Simulation summary

Within PET-OMat, harmonic (on a structure that the potential relaxed and DFT didn't), Ag3F13K3 (space group P1, no. 1) is found to have an upper edge divided by lower edge of the lowest-frequency gap in the phonon spectrum computed with a machine-learning force field (1 without a gap) of 1.11, a vibrational zero-point energy calculated with a machine learning force field of 40.4 meV/atom, a harmonic lattice entropy at 298 K from ML force field phonons of 640 J/(mol K) and a harmonic vibrational heat capacity at T = 298 K using a machine-learning force field (MLFF) of 418 J/(mol K). Re4ScSi2 (space group Cmmm, no. 65) (element: Sc) was studied in a learned potential, harmonic, on a structure that the potential relaxed and DFT didn't, where its upper edge divided by lower edge of the lowest-frequency gap in the phonon spectrum computed with a machine-learning force field (1 without a gap) equals 1.58, its vibrational zero-point energy calculated with a machine learning force field equals 39.2 meV/atom, its harmonic lattice entropy at 298 K from ML force field phonons equals 204.4 J/(mol K), its average vibrational frequency of Sc from a machine-learning potential equals 150 cm^-1 and its rms displacement of Sc along one axis at 298 K from a machine-learned potential equals 0.089 Å. RuBe2Zn (space group Fm-3m) was studied in a learned potential, harmonic, on a structure that the potential relaxed and DFT didn't, where its upper edge divided by lower edge of the lowest-frequency gap in the phonon spectrum computed with a machine-learning force field (1 without a gap) equals 1.83, its vibrational zero-point energy calculated with a machine learning force field equals 53.6 meV/atom and its harmonic lattice entropy at 298 K from ML force field phonons equals 92.4 J/(mol K). Within a learned potential, harmonic, on a structure that the potential relaxed and DFT didn't, CsOH·2H2O (space group P4mm, no. 99) is found to have an upper edge divided by lower edge of the lowest-frequency gap in the phonon spectrum computed with a machine-learning force field (1 without a gap) of 1.13, a vibrational zero-point energy calculated with a machine learning force field of 197.6 meV/atom and a harmonic lattice entropy at 298 K from ML force field phonons of 160.2 J/(mol K). Within PET-MAD, harmonic (on a structure that the potential relaxed and DFT didn't), lithium strontium vanadate (LiSrVO4) (space group I-4, no. 82) is found to have an upper edge divided by lower edge of the lowest-frequency gap in the phonon spectrum computed with a machine-learning force field (1 without a gap) of 1.12, a vibrational zero-point energy calculated with a machine learning force field of 71.0 meV/atom, a harmonic lattice entropy at 298 K from ML force field phonons of 140.0 J/(mol K) and a harmonic vibrational heat capacity at T = 298 K using a machine-learning force field (MLFF) of 129.5 J/(mol K). Within PET-MAD, harmonic (on a structure that the potential relaxed and DFT didn't), La4InAl3 (space group Amm2) is found to have an upper edge divided by lower edge of the lowest-frequency gap in the phonon spectrum computed with a machine-learning force field (1 without a gap) of 1.06, a vibrational zero-point energy calculated with a machine learning force field of 24.3 meV/atom, a harmonic lattice entropy at 298 K from ML force field phonons of 320.8 J/(mol K) and a harmonic vibrational heat capacity at T = 298 K using a machine-learning force field (MLFF) of 192.0 J/(mol K). Within PET-MAD, harmonic (on a structure that the potential relaxed and DFT didn't), BrCl4Y (space group P21, no. 4) (element: Br) is found to have an upper edge divided by lower edge of the lowest-frequency gap in the phonon spectrum computed with a machine-learning force field (1 without a gap) of 1, a vibrational zero-point energy calculated with a machine learning force field of 29.1 meV/atom, a harmonic lattice entropy at 298 K from ML force field phonons of 223.8 J/(mol K), a harmonic vibrational heat capacity at T = 298 K using a machine-learning force field (MLFF) of 141.0 J/(mol K) and an average vibrational frequency of Br from a machine-learning potential of 94 cm^-1. Within PET-MAD, harmonic (on a structure that the potential relaxed and DFT didn't), P2Tc (space group Pnnm, no. 58) is found to have an upper edge divided by lower edge of the lowest-frequency gap in the phonon spectrum computed with a machine-learning force field (1 without a gap) of 1.16, a vibrational zero-point energy calculated with a machine learning force field of 46.0 meV/atom, a harmonic lattice entropy at 298 K from ML force field phonons of 72.0 J/(mol K) and a harmonic vibrational heat capacity at T = 298 K using a machine-learning force field (MLFF) of 65.7 J/(mol K). Within PET-OMat, harmonic, on a structure that the potential relaxed and DFT didn't, Ca2Ni3F12 (space group R-3) is found to have an upper edge divided by lower edge of the lowest-frequency gap in the phonon spectrum computed with a machine-learning force field (1 without a gap) of 1.14, a vibrational zero-point energy calculated with a machine learning force field of 52.4 meV/atom and a harmonic lattice entropy at 298 K from ML force field phonons of 394 J/(mol K). RuSb2Ti (space group P-3m1, no. 164) (element: Sb) was studied in a learned potential, harmonic, on a structure that the potential relaxed and DFT didn't, where its upper edge divided by lower edge of the lowest-frequency gap in the phonon spectrum computed with a machine-learning force field (1 without a gap) equals 1, its vibrational zero-point energy calculated with a machine learning force field equals 31.4 meV/atom, its harmonic lattice entropy at 298 K from ML force field phonons equals 132.4 J/(mol K), its average vibrational frequency of Sb from a machine-learning potential equals 142 cm^-1 and its rms displacement of Sb along one axis at 298 K from a machine-learned potential equals 0.074 Å. Within a learned potential, harmonic, on a structure that the potential relaxed and DFT didn't, Ga3Gd6Pd (space group Immm, no. 71) is found to have an upper edge divided by lower edge of the lowest-frequency gap in the phonon spectrum computed with a machine-learning force field (1 without a gap) of 1.1, a vibrational zero-point energy calculated with a machine learning force field of 18.1 meV/atom and a harmonic lattice entropy at 298 K from ML force field phonons of 461 J/(mol K). Within a learned potential, harmonic, on a structure that the potential relaxed and DFT didn't, FeO5Sr4 (space group Immm, no. 71) is found to have an upper edge divided by lower edge of the lowest-frequency gap in the phonon spectrum computed with a machine-learning force field (1 without a gap) of 1.21, a vibrational zero-point energy calculated with a machine learning force field of 45.7 meV/atom and a harmonic lattice entropy at 298 K from ML force field phonons of 258 J/(mol K). When Cu3S3Sb (phase not stated) is measured, the standard entropy is 269.5 J/(mol K) (298 K, EMF). Within PET-OMAD, harmonic (on a structure that the potential relaxed and DFT didn't), Cu3S3Sb (space group R3m, no. 160) (element: Cu) is found to have an upper edge divided by lower edge of the lowest-frequency gap in the phonon spectrum computed with a machine-learning force field (1 without a gap) of 1.43, a vibrational zero-point energy calculated with a machine learning force field of 35.4 meV/atom, a harmonic lattice entropy at 298 K from ML force field phonons of 238.7 J/(mol K), a harmonic vibrational heat capacity at T = 298 K using a machine-learning force field (MLFF) of 159.6 J/(mol K), an average vibrational frequency of Cu from a machine-learning potential of 132 cm^-1 and an rms displacement of Cu along one axis at 298 K from a machine-learned potential of 0.134 Å. W3Re (space group Pm-3n) was studied in PET-OMat, harmonic (on a structure that the potential relaxed and DFT didn't), where its upper edge divided by lower edge of the lowest-frequency gap in the phonon spectrum computed with a machine-learning force field (1 without a gap) equals 1, its vibrational zero-point energy calculated with a machine learning force field equals 25.9 meV/atom, its harmonic lattice entropy at 298 K from ML force field phonons equals 146.8 J/(mol K) and its harmonic vibrational heat capacity at T = 298 K using a machine-learning force field (MLFF) equals 95.6 J/(mol K). Within PET-OMat, harmonic (on a structure that the potential relaxed and DFT didn't), Ba4Fe3O7 (space group Immm, no. 71) (element: Fe) is found to have an upper edge divided by lower edge of the lowest-frequency gap in the phonon spectrum computed with a machine-learning force field (1 without a gap) of 1, a vibrational zero-point energy calculated with a machine learning force field of 40.4 meV/atom, a harmonic lattice entropy at 298 K from ML force field phonons of 407 J/(mol K), a harmonic vibrational heat capacity at T = 298 K using a machine-learning force field (MLFF) of 314 J/(mol K), an average vibrational frequency of Fe from a machine-learning potential of 199 cm^-1 and an rms displacement of Fe along one axis at 298 K from a machine-learned potential of 0.080 Å. Within a learned potential, harmonic, on a structure that the potential relaxed and DFT didn't, Cl2H2HgO (space group P21, no. 4) is found to have an upper edge divided by lower edge of the lowest-frequency gap in the phonon spectrum computed with a machine-learning force field (1 without a gap) of 1.11, a vibrational zero-point energy calculated with a machine learning force field of 128.1 meV/atom and a harmonic lattice entropy at 298 K from ML force field phonons of 183.0 J/(mol K).